First-principles data

When orthorhombic CuSi2O5 (space group Pnma) is calculated with r²SCAN+U+rVV10, the cell volume (32 atoms) is 371.5 Å³.
When behierite (tantalum orthoborate) is calculated with r2SCAN meta-GGA, the cell volume is 212.4 Å³ and the number of formula units Z is 4.
We ran DFT-LDA on trigonal tellurium and found that its cell volume (3 atoms) is 94.27 Å³.
When monoclinic BaSm2Ti4O12 (space group Pm) is calculated with DFT (PBE), the cell volume is 2144 Å³ and the number of formula units Z is 9.
We ran MACE-MPA-0 (machine-learned potential) on orthorhombic NbMoCo2 (space group Cmmm) and found that its cell volume is 109.2 Å³ and its number of atoms in the cell is 8.
We ran r²SCAN+rVV10 on cubic OsRh3In4 (space group Im-3m) and found that its cell volume (Z = 2) is 260.5 Å³.
We ran DFT (PBEsol) on tetragonal Mg4Mn4SiGe3 (space group I4mm) and found that its cell volume is 374.3 Å³, its number of atoms in the cell is 24 and its volume per atom is 15.59 Å³.
We ran vdW-DF-cx on KOsOBr4 (space group C2/m) and found that its cell volume (14 atoms) is 345.9 Å³.
When monoclinic Cr2Co4P3 (space group Pm) is calculated with r2SCAN meta-GGA, the cell volume is 100.8 Å³ and the number of atoms in the cell is 9.
We ran r2SCAN meta-GGA on V2Cr2C3 (space group C2/m) and found that its cell volume is 136.1 Å³ and its number of atoms in the cell is 14.
We ran PET-OMAD-S (machine-learned potential) on tetragonal AlAg2 (space group I4/mmm) and found that its cell volume (Z = 2) is 96.09 Å³.
We ran r²SCAN+rVV10 on HgWI6 (space group P-1) and found that its cell volume (Z = 6) is 1966 Å³.
We ran DFT (PBEsol) on monoclinic Sn2TaNbO7 (space group Cm) and found that its cell volume is 303.9 Å³ and its number of atoms in the cell is 22.
We ran SevenNet-0 (machine-learned potential) on monoclinic Ta2Ti4CN2 (space group C2) and found that its cell volume is 233.6 Å³ and its number of atoms in the cell is 18.
When tetragonal Au2Ag2Ga (space group P4/mbm) is calculated with SevenNet-l3i5 (machine-learned potential), the cell volume is 192.7 Å³ and the number of formula units Z is 2.
When monoclinic Ag5Sn3 (space group C2/m) is calculated with PET-OMAD-S (machine-learned potential), the cell volume is 316.3 Å³, the number of atoms in the cell is 16 and the volume per atom is 19.77 Å³.
We ran PET-OMat-S (machine-learned potential) on tetragonal Al4N2PAs (space group I-42m) and found that its cell volume is 248.4 Å³ and its number of atoms in the cell is 16.
When Sc2Sb (space group P4/nmm) is calculated with DFT (PBEsol), the cell volume (6 atoms) is 134.4 Å³.
We ran DFT (PBEsol) on NaWO2 (space group R-3m) and found that its cell volume (hexagonal axes) is 123.3 Å³, its number of formula units Z is 3 and its volume per atom is 10.27 Å³.
When trigonal Hg4Zn4S7Se (space group P3m1) is calculated with Stillinger-Weber (force field), the cell volume (16 atoms) is 364.5 Å³.
When orthorhombic Zr2SiAs (space group Pmn21) is calculated with DFT-LDA, the cell volume is 140.0 Å³ and the number of atoms in the cell is 8.
When monoclinic Cd2SnGeP2Sb2 (space group C2) is calculated with vdW-DF-C09, the cell volume is 456.2 Å³ and the number of formula units Z is 2.
We ran r2SCAN meta-GGA on orthorhombic W3C2 (space group Cmcm) and found that its cell volume (Z = 4) is 228.5 Å³.
When Hg4ZnTe5 (space group I-4m2) is calculated with DFT (PBE), the cell volume (20 atoms) is 706.5 Å³.
When triclinic La7Nb24VO72 (space group P1) is calculated with r2SCAN meta-GGA, the cell volume (104 atoms) is 1455 Å³.
We ran r²SCAN+rVV10 on orthorhombic Zr3GeSi (space group Cmmm) and found that its cell volume (20 atoms) is 379.2 Å³.
When triclinic AlVSi7O18 (space group P1) is calculated with r²SCAN+rVV10, the cell volume (27 atoms) is 343.7 Å³.
When orthorhombic BC2N (space group Pmm2) is calculated with r²SCAN+D4, the cell volume is 23.36 Å³ and the number of formula units Z is 1.
We ran MACE-MPA-0 (machine-learned potential) on monoclinic Bi4PO4Br (space group C2/m) and found that its cell volume is 409.4 Å³ and its number of atoms in the cell is 20.
We ran PET-MAD-S 1.6 (machine-learned potential) on cubic PtSb (space group F-43m) and found that its cell volume is 215.3 Å³ and its number of formula units Z is 4.
When Ba2In5Al3 (space group P-4m2) is calculated with r2SCAN meta-GGA, the cell volume is 275.1 Å³ and the number of atoms in the cell is 10.
When orthorhombic dititanium trioxide (space group Pbcn) is calculated with r²SCAN+U, the cell volume is 209.0 Å³, the number of formula units Z is 4 and the volume per atom is 10.45 Å³.